DFT results

LDA run on Zr4S2Se5Te (space group P3m1) finished: formation energy from the elements = -1.39 eV/atom
r2SCAN shifted to the HSE06 gap run on tetragonal Gd2Ge2O7 (space group P41212) finished: photon energy hν at the 1 per micron onset of direct absorption = 5.74 eV, theoretical absorption onset relative to the band gap = 0.07 eV, photon energy hν at the 10 per micron onset of direct absorption = 6.51 eV, α_direct at λ = 589 nm = 0.00 per μm, ideal solar cell efficiency for a 0.5 μm thick absorber with direct absorption only = 0.0 %
r2SCAN run on cubic YCo2Sn (space group Fm-3m) finished: theoretical band-gap energy = 0.00 eV
r2SCAN+rVV10 run on amorphous Si37.4Sr3.7O19.4N39.4 (remark: a learned potential made the glass; this method failed its lab check; its conductivities tend to be low) finished: thermal conductivity at 300 K from Allen-Feldman theory = 1.07 W/mK, thermal diffusivity D at T = 300 K = 0.541 mm²/s